| Compound | Symmetry | Functional | Result |
|---|---|---|---|
| La2Pd4ZnSb3 | P-4m2 | DFT-r2SCAN | mean La Bader volume 23.0 Å^3; mean Pd Bader volume 21.2 Å^3; mean Zn Bader volume 15.8 Å^3; mean Sb Bader volume 24.0 Å^3 |
| La5Zn2Sn | I4/mcm | DFT-r2SCAN | mean La Bader volume 28.9 Å^3; mean Zn Bader volume 30.0 Å^3; mean Sn Bader volume 43.3 Å^3 |
| Ti<sub>6</sub>TaZn<sub>5</sub> | Immm | DFT-r2SCAN | mean Ti Bader volume 11.9 Å^3; mean Ta Bader volume 22.9 Å^3; mean Zn Bader volume 18.8 Å^3 |
| LiLuW<sub>2</sub>O<sub>8</sub> | P2/c | DFT-r2SCAN | mean Li Bader volume 3.4 Å^3; mean Lu Bader volume 11.8 Å^3; mean W Bader volume 9.0 Å^3; mean O Bader volume 13.7 Å^3 |
| RhCu | Pmmn | DFT-r2SCAN | mean Rh Bader volume 14.6 Å^3; mean Cu Bader volume 11.1 Å^3 |
| ordered NbSe<sub>0.5</sub>S<sub>1.5</sub> | R-3m | r2SCAN+rVV10 | mean Nb Bader volume 12.4 Å^3; mean Se Bader volume 26.7 Å^3; mean S Bader volume 24.1 Å^3 |
| Ti<sub>5</sub>Al<sub>2</sub>C<sub>3</sub> | R-3m | DFT-r2SCAN | mean Ti Bader volume 9.6 Å^3; mean Al Bader volume 22.6 Å^3; mean C Bader volume 12.8 Å^3 |
| Sr<sub>2</sub>Ca<sub>3</sub>Rh<sub>2</sub> | C2/m | DFT-r2SCAN | mean Sr Bader volume 25.0 Å^3; mean Ca Bader volume 21.2 Å^3; mean Rh Bader volume 49.5 Å^3 |
| V<sub>5</sub>Ru<sub>6</sub>Rh | Immm | DFT-r2SCAN | mean V Bader volume 9.2 Å^3; mean Ru Bader volume 16.7 Å^3; mean Rh Bader volume 15.5 Å^3 |
| Sr<sub>2</sub>FeF<sub>6</sub> | P2<sub>1</sub>/c | r2SCAN+U | mean Sr Bader volume 16.4 Å^3; mean Fe Bader volume 9.1 Å^3; mean F Bader volume 15.4 Å^3 |
| CaSc2Ag3 | P4/mmm | DFT-r2SCAN | mean Ca Bader volume 15.0 Å^3; mean Sc Bader volume 12.2 Å^3; mean Ag Bader volume 29.7 Å^3 |
| Ti<sub>4</sub>Pd<sub>5</sub>Cu | P4/mmm | DFT-r2SCAN | mean Ti Bader volume 10.3 Å^3; mean Pd Bader volume 19.7 Å^3; mean Cu Bader volume 12.6 Å^3 |
| scandium monoxide | R-3m | DFT-r2SCAN | mean Sc Bader volume 14.3 Å^3; mean O Bader volume 14.2 Å^3 |
| SrScMg<sub>4</sub> | F-43m | DFT-r2SCAN | mean Sr Bader volume 22.4 Å^3; mean Sc Bader volume 23.6 Å^3; mean Mg Bader volume 27.2 Å^3 |
| perovskite CaOsO<sub>3</sub> | - | DFT-r2SCAN | mean Ca Bader volume 11.0 Å^3; mean Os Bader volume 11.8 Å^3; mean O Bader volume 11.6 Å^3 |
| AgFeO<sub>3</sub> | R-3 | r2SCAN+U | mean Ag Bader volume 13.5 Å^3; mean Fe Bader volume 7.4 Å^3; mean O Bader volume 11.9 Å^3 |